Simulation summary

According to r2SCAN+rVV10, InTe (No. 187) has a vibrational contribution to the free energy at 50 K of 18 meV atom⁻¹, a vibrational contribution to the free energy at 100 K of 9 meV atom⁻¹, a vibrational contribution to the free energy at 200 K of -22 meV atom⁻¹, a vibrational contribution to the free energy at 298 K of -65 meV atom⁻¹, a vibrational contribution to the free energy at 600 K of -241 meV atom⁻¹ and a vibrational contribution to the free energy at 1000 K of -534 meV atom⁻¹.

At the r2SCAN+rVV10 level, Tl2MnPa2S6 (No. 12) shows an E_above_hull of 79 meV atom⁻¹, an atomization energy per atom of 4.98 eV per atom, a mass per unit volume of 6.11 g/cc and a SOC-corrected formation energy of -1.281 eV per atom.

According to r2SCAN with HSE06 band edges, antisite Mg on the Cu sublattice (MgCu) in Cu2MgSiS4 (No. 121) has an unpaired-spin count for q = +1 of 0.00, an unpaired-spin count for q = 0 of 1 and an unpaired-spin count for q = -1 of 0.00.

At the LDA level, Al4NP2As (No. 25) (under uniaxial strain of +0.5% in the [001] direction) shows a volume per atom of 17.5 A^3/atom.

According to r2SCAN, Zr3Rh2PtAl3 (P-62m) has an aluminum 3p occupation number per atom of 2.3 and an occupied Al 3p band center relative to the Fermi level of -3.05 eV.

At the TM level, In2Ga2BAs5 (No. 160) shows a density of states within about 0.2 eV of the Fermi energy of 0.035 states/eV per atom.

According to r2SCAN, Na2HfSi4O11 (No. 15) has an electron band mass of 0.53 mₑ.

According to r2SCAN+rVV10 with HSE06 band edges, TiC (100) [Fm-3m]/AlInP2 (100) [P-4m2] [zincblende (110)] (remark: this method failed a lab check: a barrier's change between two metals on one substrate) has an electron barrier height of 0.722 eV and a hole barrier height of 1.46 eV.